Calculated properties

compound  space group  method  thallium electric field gradient (V_zz) [×10²¹ V/m²]  Tl quadrupolar asymmetry parameter η_Q  titanium electric field gradient (V_zz) [×10²¹ V/m²]  Ti quadrupolar asymmetry parameter η_Q  Ti quadrupolar coupling constant C_Q (absolute value) [MHz]  maximum titanium nuclear quadrupole resonance (NQR) frequency [MHz]
TlTiVF₆  C2/c, No. 15  r²SCAN+U  -6.05  0.32  8.14  0.32  48.6  10.3